Simulation summary

Crystal & Symmetry & System & Theory & Remark & Result \\
\hline
ScZnGe & P63/mmc & - & DFT-r2SCAN & - & E above hull 0.0 meV/atom; cohesion energy 3.75 eV per atom; D(E_F) 0.17 per eV per atom; bare electronic specific heat coefficient γ 1.20 mJ/(mol K²); mass density 5.73 g/cm³ \\
TlPr2 & Pmmn, #59 & - & DFT-r2SCAN & - & S_vib at 50 K 38.4 J/(mol K); S_vib at 100 K 80.4 J/(mol K); S_vib at 200 K 129.3 J/(mol K); S_vib at 298 K 158.7 J/(mol K); S_vib at 600 K 210.6 J/(mol K); S_vib at 1000 K 248.7 J/(mol K) \\
MgCuAg2 & I4/mmm & - & DFT-r2SCAN & - & E above hull 67 meV/atom; cohesion energy 2.89 eV per atom; D(E_F) 0.28 per eV per atom; bare electronic specific heat coefficient γ 2.64 mJ/(mol K²); mass density 7.89 g/cm³ \\
Sc4SiN3 & P63/mmc & - & DFT-r2SCAN & - & E above hull 70 meV/atom; cohesion energy 6.18 eV per atom; D(E_F) 0.14 per eV per atom; bare electronic specific heat coefficient γ 2.64 mJ/(mol K²); mass density 3.93 g/cm³ \\
Ni3Co3Si2 & R3m, #160 & - & DFT-r2SCAN & - & E above hull 97 meV/atom; cohesion energy 4.95 eV per atom; D(E_F) 0.87 per eV per atom; bare electronic specific heat coefficient γ 16.32 mJ/(mol K²); mass density 7.98 g/cm³ \\
In6Rh & P4/mmm, #123 & - & PBEsol+DMFT & - & electronic specific-heat coefficient γ 8.743 mJ/(mol K²) \\
FePt2Ag & R-3m & - & DFT-r2SCAN & - & E above hull 62 meV/atom; cohesion energy 4.90 eV per atom; D(E_F) 0.55 per eV per atom; bare electronic specific heat coefficient γ 5.20 mJ/(mol K²); mass density 15.26 g/cm³; formation energy per atom including spin-orbit coupling -0.154 eV per atom \\
AuCa5Si2 & I4/mcm, #140 & - & DFT-r2SCAN & - & E above hull 31 meV/atom; cohesion energy 3.49 eV per atom; D(E_F) 0.50 per eV per atom; bare electronic specific heat coefficient γ 9.36 mJ/(mol K²); mass density 3.45 g/cm³; formation energy per atom including spin-orbit coupling -0.595 eV per atom \\
AgAuF4 & I4/mcm & - & DFT-r2SCAN & - & S_vib at 50 K 28.8 J/(mol K); S_vib at 100 K 73.2 J/(mol K); S_vib at 200 K 141.6 J/(mol K); S_vib at 298 K 191.4 J/(mol K); S_vib at 600 K 288.0 J/(mol K); S_vib at 1000 K 362.4 J/(mol K) \\
Pd3CoIr4Sr8 & R3m, #160 & - & PBEsol+DMFT & - & electronic specific-heat coefficient γ 158.75 mJ/(mol K²) \\
Cu5Fe & C2/m, #12 & - & DFT-r2SCAN & - & E above hull 85 meV/atom; cohesion energy 3.94 eV per atom; D(E_F) 0.48 per eV per atom; bare electronic specific heat coefficient γ 6.84 mJ/(mol K²); mass density 8.91 g/cm³ \\
MgZrNi2 & P4/mmm & - & DFT-r2SCAN & - & E above hull 91 meV/atom; cohesion energy 4.43 eV per atom; D(E_F) 0.65 per eV per atom; bare electronic specific heat coefficient γ 6.12 mJ/(mol K²); mass density 6.24 g/cm³ \\
Ti2ULi2S6 & C2/m, #12 & - & DFT-r2SCAN & - & E above hull 43 meV/atom; cohesion energy 4.89 eV per atom; D(E_F) 0.36 per eV per atom; bare electronic specific heat coefficient γ 9.5 mJ/(mol K²); mass density 4.20 g/cm³; formation energy per atom including spin-orbit coupling -1.642 eV per atom \\
FeNiPt3 & C2/c & - & DFT-r2SCAN & - & E above hull 52 meV/atom; cohesion energy 5.50 eV per atom; D(E_F) 0.80 per eV per atom; bare electronic specific heat coefficient γ 9.45 mJ/(mol K²); mass density 16.66 g/cm³; formation energy per atom including spin-orbit coupling -0.215 eV per atom \\
CaLaNi2 & Amm2 & - & DFT-r2SCAN & - & E above hull 40 meV/atom; cohesion energy 4.00 eV per atom; D(E_F) 0.71 per eV per atom; bare electronic specific heat coefficient γ 6.72 mJ/(mol K²); mass density 5.51 g/cm³ \\
Ni2AuSe4 & P-1 & - & DFT-r2SCAN & - & E above hull 85 meV/atom; cohesion energy 3.47 eV per atom; D(E_F) 0.59 per eV per atom; bare electronic specific heat coefficient γ 9.66 mJ/(mol K²); mass density 6.85 g/cm³; formation energy per atom including spin-orbit coupling -0.206 eV per atom \\
hexagonal C40 TiSi2 (0001) surface & - & 4.4 Å film & PBEsol+DMFT & - & electronic specific-heat coefficient γ 7.734 mJ/(mol K²) \\
RhHf6Te2 & P-62m, #189 & - & DFT-r2SCAN & - & E above hull 24 meV/atom; cohesion energy 5.93 eV per atom; D(E_F) 0.50 per eV per atom; bare electronic specific heat coefficient γ 10.53 mJ/(mol K²); mass density 12.62 g/cm³; formation energy per atom including spin-orbit coupling -0.574 eV per atom \\
FeSn4 & P4/mcc & - & PBEsol+DMFT & doubtful: the k-mesh, or the interpolation on it, may be too coarse & electronic specific-heat coefficient γ 6.720 mJ/(mol K²) \\
Nb2WTaSi4As4 & I4mm, #107 & - & PBEsol+DMFT & - & electronic specific-heat coefficient γ 8.58 mJ/(mol K²) \\
MgRh2Sn & Fm-3m & - & DFT-r2SCAN & - & E above hull 0.0 meV/atom; cohesion energy 4.63 eV per atom; D(E_F) 0.40 per eV per atom; bare electronic specific heat coefficient γ 3.80 mJ/(mol K²); mass density 9.34 g/cm³; formation energy per atom including spin-orbit coupling -0.664 eV per atom \\
Mo2NbTi2 & R-3m, #166 & - & DFT-r2SCAN & - & E above hull 0.0 meV/atom; cohesion energy 5.52 eV per atom; D(E_F) 1.07 per eV per atom; bare electronic specific heat coefficient γ 12.55 mJ/(mol K²); mass density 7.69 g/cm³ \\
SrLaIn & Pnma & - & r2SCAN, harmonic, at constant volume & - & lattice specific heat at 298 K in the harmonic approximation (r2SCAN) 73.5 J/(mol K) \\
Mo5Ta3 & R32, #155 & - & PBEsol+DMFT & - & electronic specific-heat coefficient γ 18.520 mJ/(mol K²) \\